Task: estimate the rVV10 result for MoTa4SSe9 (R3m, #160).
Answer: unit cell volume (hexagonal axes) 1000 Å³ and number of atoms in the cell 45

Task: estimate the r2SCAN meta-GGA result for SnNi3 (Pmmn, #59).
Answer: unit cell volume 100.2 Å³ and number of formula units Z 2